Within PET-OMat-S+D3(BJ) (machine-learned potential), HfTeSe4 (space group C2/m) is found to have a volume of the conventional unit cell (Z = 2) of 309.4 Å³ and a volume per atom of 25.78 Å³. Within PBE+U, layered LiCoO2 is found to have a volume of the conventional unit cell (hexagonal axes) of 99.04 Å³ and a number of formula units Z of 3. orthorhombic GdScO3 was studied in DFT-r2SCAN, where its volume of the conventional unit cell equals 250.3 Å³, its number of formula units Z equals 4 and its volume per atom equals 12.51 Å³. CaTi2Ir2 (space group I4/mmm) was studied in optB88-vdW, where its volume of the conventional unit cell (Z = 2) equals 195.0 Å³. Within DFT-r2SCAN, Cu3Ta14S24 (space group P1) is found to have a volume of the conventional unit cell (Z = 1) of 736.4 Å³. BaHAt (space group P4/nmm) was studied in DFT-PBEsol, where its volume of the conventional unit cell equals 173.3 Å³, its number of formula units Z equals 2 and its volume per atom equals 28.89 Å³. PtAl2 (space group P4/mmm) was studied in MACE-MPA-0 (machine-learned potential) (remark: doubtful: it relaxed to a cell whose proportions differ from the given one's by over 8%), where its volume of the conventional unit cell (Z = 1) equals 52.85 Å³. Within DFT-r2SCAN, AlB2-type VB2 is found to have a volume of the conventional unit cell (3 atoms) of 23.32 Å³.